Computed values

trigonal Mn₆CN₂ (112̄0) surface (P3̄1m, #162), 7.1-Å-thick slab by DFT-r2SCAN (remark: doubtful) → surface energy 1.8 J/m2
LiMgPdSn-type CoFeCrGe (110) surface, 6.0-Å-thick slab by DFT-PBEsol (remark: doubtful) → surface energy 2.2 J/m2
rhombohedral In₃MgAs₃Te (112̄6) surface (R3m, #160) by r²SCAN+rVV10 → surface energy 0.7 J/m2
hexagonal Nb₄SiC₃ (101̄0) surface (P6₃/mmc, #194) by DFT-r2SCAN → surface energy 2.0 J/m2
orthorhombic potassium sulfamate (KNH₂SO₃) (Pbcm, #57), (100) slab, outermost layer O, subsurface S by DFT-r2SCAN → surface energy 0.4 J/m2
triclinic ZnCu₂SiSeS₃ (101) surface (P1, #1) by DFT-r2SCAN → surface energy 0.5 J/m2
hexagonal MoYLu₃La₂Sb₂ (0001) surface (P6̄m2, #187) by DFT-r2SCAN → surface energy 1.1 J/m2
rhombohedral AuLuS₂ (011̄5) surface (R3̄m, #166) by DFT-r2SCAN → surface energy 0.5 J/m2
cubic V₃Zr₃C (110) surface (Fd3̄m, #227) by DFT-PBEsol → surface energy 2.3 J/m2
tetragonal RuW₄Ta₅ (110) surface (P4/mmm, #123), 4.5-Å-thick slab by r²SCAN+SOC (remark: doubtful: it includes the strain energy of another functional's geometry) → surface energy 3.1 J/m2
orthorhombic Au₇Rb₃ (001) surface (Cmmm, #65), outermost layer half a layer of Rb₂Au, subsurface 2 Au by DFT-r2SCAN → surface energy 0.5 J/m2
WCo3 (P-6m2), (11-22) surface by DFT-r2SCAN → surface energy 2.2 J/m2
tetragonal CrMoW (100) surface (P4/nmm, #129), 9.1-Å-thick slab by mBEEF (remark: doubtful: it includes the strain energy of another functional's geometry) → surface energy 3.4 J/m2
orthorhombic LaGeBi (021) surface (Cmcm, #63) by DFT-r2SCAN → surface energy 0.6 J/m2
B2 HfCo (Pm-3m), (221) surface by DFT-r2SCAN → surface energy 2.5 J/m2
tetragonal rubidium tetrafluoroaluminate (RbAlF₄) (P4/mbm, #127), (001) slab by r²SCAN+rVV10 → surface energy 0.5 J/m2
Na3CaTi4Si8O24 (P2), (110) surface by DFT-r2SCAN → surface energy 1.0 J/m2
triclinic Ga₁₈GdB₅N₂₄ (012̄) surface (P1, #1) by DFT-r2SCAN → surface energy 1.4 J/m2
CdHg2Se2Te (Cmc21), (110) surface, 19.8 Å film by DFT-r2SCAN → surface energy 0.2 J/m2
tetragonal ZnAu₄Mg₃ (110) surface (P4/mmm, #123), 9.2-Å-thick slab by r²SCAN+SOC (remark: doubtful: it includes the strain energy of another functional's geometry) → surface energy 0.9 J/m2
tetragonal Hf₃Ge (130) surface (I4̄, #82) by DFT-r2SCAN → surface energy 2.0 J/m2
ScCuBe4 (Cmmm), (001) surface by DFT-PBEsol → surface energy 2.4 J/m2
monoclinic AuAgSe (100) surface (C2/m, #12) by DFT-r2SCAN → surface energy 0.2 J/m2
A15 trimolybdenum silicide (111) surface (Pm3̄n, #223) by DFT-r2SCAN → surface energy 3.0 J/m2
tetragonal Tc₅Si₃ (321) surface (I4/mcm, #140) by DFT-r2SCAN → surface energy 2.4 J/m2
tetragonal Ta₂La₃N₆ (101) surface (I4/mmm, #139) by DFT-r2SCAN → surface energy 1.3 J/m2
rhombohedral Ga₈Sr₄Ge₁₅ (112̄0) surface (R3, #146) by r²SCAN+rVV10 (remark: perhaps lowered by a distortion) → surface energy 1.0 J/m2
cubic SnNi₆Y₁₂ (211) surface (Im3̄, #204), outermost layer Y, subsurface half a layer of Y and Ni by DFT-r2SCAN → surface energy 1.2 J/m2
orthorhombic calcium selenate (CaSeO₄) (Cmce, #64), (010) slab, outermost layer O, subsurface CaSeO₂ by DFT-r2SCAN → surface energy 0.3 J/m2
Ba4Ta4O11 (P4/mmm), (113) surface by DFT-r2SCAN → surface energy 1.3 J/m2